Computed values

At the DFT-PBEsol level, Al6TaTi [Cmmm, no. 65] shows a bulk elastic modulus of 126 GPa. At the DFT-PBEsol level, B6Nb2V [R-3m, no. 166] shows a bulk elastic modulus of 299 GPa.